At the DFT-r2SCAN level, CuAm2(SO4)2(TeO3)2 in P-1 shows an energy above hull (E_hull) of 0.0 meV atom⁻¹, a cohesive energy E_c of 4.62 eV/atom, a density of 6.15 g cm⁻³ and a SOC-corrected formation energy of -1.829 eV/atom. According to r²SCAN+U, TiNiLi2O4 in P2/m, monoclinic has an energy above hull (E_hull) of 38 meV atom⁻¹ and a density of 4.27 g cm⁻³. At the DFT-r2SCAN level, SnCaBa in P4/nmm, tetragonal shows an energy above hull (E_hull) of 11 meV atom⁻¹, a cohesive energy E_c of 3.27 eV/atom, a density of 4.20 g cm⁻³ and a SOC-corrected formation energy of -0.816 eV/atom. According to r²SCAN+rVV10, ScNa2KBr6 in R3, rhombohedral has an energy above hull (E_hull) of 35 meV atom⁻¹, a cohesive energy E_c of 3.51 eV/atom and a density of 3.29 g cm⁻³. According to r²SCAN+rVV10, AcCa2TlSe4 in P2/m, monoclinic has an energy above hull (E_hull) of 73 meV atom⁻¹, a cohesive energy E_c of 4.61 eV/atom, a density of 5.87 g cm⁻³ and a SOC-corrected formation energy of -1.912 eV/atom. At the r²SCAN+rVV10 level, C13H11N7O3 in P2/c, monoclinic shows an energy above hull (E_hull) of 212 meV atom⁻¹, a cohesive energy E_c of 5.12 eV/atom and a density of 1.56 g cm⁻³. At the DFT-r2SCAN level, KNaAgPS4 in I-4 shows an energy above hull (E_hull) of 0.0 meV atom⁻¹, a cohesive energy E_c of 3.35 eV/atom and a density of 2.88 g cm⁻³. At the r²SCAN+U level, Sc3VO6 in R-3 shows an energy above hull (E_hull) of 3 meV atom⁻¹ and a density of 4.07 g cm⁻³. According to DFT-r2SCAN, CuCeSrSeS2 in Cmcm, orthorhombic has an energy above hull (E_hull) of 14 meV atom⁻¹, a cohesive energy E_c of 4.89 eV/atom and a density of 4.85 g cm⁻³. According to DFT-r2SCAN, CeSrO3 in Pnma, orthorhombic has an energy above hull (E_hull) of 21 meV atom⁻¹, a cohesive energy E_c of 6.29 eV/atom and a density of 5.74 g cm⁻³. In the lab, it shows a density of 5.81 g/cm³ (orthorhombic perovskite, 298 K, theoretical density from lattice parameters, X-ray diffraction). According to r²SCAN+rVV10, AlAsS4 in P-42c has an energy above hull (E_hull) of 87 meV atom⁻¹, a cohesive energy E_c of 3.69 eV/atom and a density of 2.54 g cm⁻³. According to r²SCAN+U, Mg7NiSi4O16 in P-1 has an energy above hull (E_hull) of 0.0 meV atom⁻¹ and a density of 3.44 g cm⁻³.